{"formula": "monoclinic MgSn₂Sb₂", "sg": "C2", "xc": "r²SCAN+rVV10", "density [g/cm^3]": 4.88, "decomposition energy ΔE_d (compound minus competing phases) [meV atom⁻¹]": 22, "cohesive energy E_c [eV/atom]": 3.02}